{"formula": "Co10YLa", "sg": "Pmmm, no. 47", "xc": "r2SCAN", "site moments (La) [μB]": -0.26, "site moments (Y) [μB]": -0.25}
{"formula": "Cu2Bi5O12", "sg": "C2/m, no. 12", "xc": "r2SCAN", "site moments (Cu) [μB]": 1.00}
{"formula": "PuK2CsCl5", "sg": "Immm, no. 71", "xc": "r²SCAN+rVV10", "site moments (Pu) [μB]": 5.27}
{"formula": "CuAg2NaF6", "sg": "P21/c, no. 14", "xc": "r²SCAN+U", "site moments (Ag) [μB]": 0.07, "site moments (Cu) [μB]": 1.16}
{"formula": "TlInPaCl6", "sg": "P-31c", "xc": "r²SCAN+rVV10", "site moments (Pa) [μB]": 0.93}
{"formula": "In2Pd2Ti3", "sg": "R-3m, no. 166", "xc": "r2SCAN", "site moments (Pd) [μB]": 0.06}
{"formula": "RuMnBiO6", "sg": "P42nm, no. 102", "xc": "r²SCAN+U", "site moments (Bi) [μB]": 0.04, "site moments (Mn) [μB]": 3.36, "site moments (Ru) [μB]": -1.10}
{"formula": "Rb2Mg3NbF12", "sg": "R-3m", "xc": "r2SCAN", "site moments (Nb) [μB]": 0.48}
{"formula": "CuPt4PdFe2", "sg": "P4mm, no. 99", "xc": "r2SCAN", "site moments (Pd) [μB]": 0.15, "site moments (Cu) [μB]": 0.03}
{"formula": "AuPt2Ni3", "sg": "P4/mmm, no. 123", "xc": "r2SCAN", "site moments (Pt) [μB]": 0.39}
{"formula": "C16H24N2NiO14S2", "sg": "P-1, no. 2", "xc": "r²SCAN+rVV10", "site moments (Ni) [μB]": 1.69}
{"formula": "Rh2LaSrO6", "sg": "Pmn21, no. 31", "xc": "r2SCAN", "site moments (Rh) [μB]": 0.27}
{"formula": "ZnFe2V", "sg": "Fm-3m, no. 225", "xc": "r2SCAN", "site moments (V) [μB]": -1.50, "site moments (Fe) [μB]": 2.74}
{"formula": "VTa3Ba4O12", "sg": "Im-3m, no. 229", "xc": "r²SCAN+U", "site moments (Ta) [μB]": -0.08, "site moments (V) [μB]": 2.03}
{"formula": "VMnO3", "sg": "Cmcm, no. 63", "xc": "r²SCAN+U", "site moments (Mn) [μB]": 4.01, "site moments (V) [μB]": 0.83}
{"formula": "Rh4Fe3Si", "sg": "I4/mmm, no. 139", "xc": "r2SCAN", "site moments (Rh) [μB]": 0.70, "site moments (Si) [μB]": -0.03}
{"formula": "Cr2TiTe4", "sg": "C2/m", "xc": "r²SCAN+rVV10", "site moments (Cr) [μB]": 3.38, "site moments (Ti) [μB]": 1.17}
{"formula": "Pd3Mo", "sg": "I4/mmm, no. 139", "xc": "r2SCAN", "site moments (Mo) [μB]": 0.50}
{"formula": "Zn2Ru4HfGe", "sg": "P4/mmm, no. 123", "xc": "r2SCAN", "site moments (Hf) [μB]": -0.04, "site moments (Ru) [μB]": 0.28}
{"formula": "Pt4Rh5V4", "sg": "I4/m, no. 87", "xc": "r2SCAN", "site moments (V) [μB]": 0.79}
{"formula": "La6Fe", "sg": "Pnma", "xc": "r2SCAN", "site moments (Fe) [μB]": 1.35}
{"formula": "CrGaPtO6", "sg": "P42nm, no. 102", "xc": "r2SCAN", "site moments (Pt) [μB]": -0.18, "site moments (Cr) [μB]": 1.52}
{"formula": "Rb2CrU2S6", "sg": "C2/m", "xc": "r²SCAN+rVV10", "site moments (Cr) [μB]": 3.34, "site moments (U) [μB]": 2.00}
{"formula": "Fe21Mo2B6", "sg": "Fm-3m, no. 225", "xc": "r2SCAN", "site moments (Mo) [μB]": -0.82, "site moments (B) [μB]": -0.20}
{"formula": "RbNiPaTe4", "sg": "P21/m", "xc": "r²SCAN+rVV10", "site moments (Ni) [μB]": 0.15, "site moments (Pa) [μB]": -0.04}
{"formula": "WNi4Pt4", "sg": "I4/mmm", "xc": "r2SCAN", "site moments (W) [μB]": -0.12, "site moments (Ni) [μB]": 0.53, "site moments (Pt) [μB]": 0.08}
{"formula": "La4Y3Mg", "sg": "P4/mmm", "xc": "r2SCAN", "site moments (Mg) [μB]": -0.07}
{"formula": "La3Y4In4", "sg": "Immm", "xc": "r2SCAN", "site moments (Y) [μB]": 0.18}
{"formula": "Pt6Ni5W", "sg": "Immm, no. 71", "xc": "r2SCAN", "site moments (W) [μB]": -0.07}
{"formula": "Ni15MnV4", "sg": "P4/mmm, no. 123", "xc": "r2SCAN", "site moments (Mn) [μB]": 3.75}
{"formula": "Al9Fe3La", "sg": "C2/m, no. 12", "xc": "r2SCAN", "site moments (La) [μB]": -0.06}
{"formula": "Rh3Ni2Fe3", "sg": "Immm, no. 71", "xc": "r2SCAN", "site moments (Ni) [μB]": 0.90}